Calculated properties

| formula | space group | functional | result |
|---|---|---|---|
| BiNbSiO₆ | P312 | r2SCAN | cell volume V (Z = 1) 109.0 Å³; volume per atom 12.11 Å³ |
| Ti2Pt3Zn | C2/m | r2SCAN | cell volume V 358.2 Å³; number of atoms in the cell 24 |
| Sn₂Sc₂Te₅ | Cm | PBE | cell volume V 579.7 Å³; number of formula units Z 2 |
| Sr2Rh2Ga | C2/c | r2SCAN | cell volume V (20 atoms) 459.0 Å³; volume per atom 22.95 Å³ |
| ordered Cs₀.₆Rb₀.₂K₀.₂I | P4mm | r2SCAN+rVV10 | cell volume V 439.9 Å³; number of atoms in the cell 10 |
| Hf₆N | P3̄1m | r2SCAN | cell volume V 137.5 Å³; number of formula units Z 1 |
| MgB2H6 | P1 | r2SCAN | cell volume V (Z = 4) 517.7 Å³ |
| cubic hafnium(IV) oxide | Fm3̄m | PBEsol | cell volume V (12 atoms) 127.9 Å³; volume per atom 10.66 Å³ |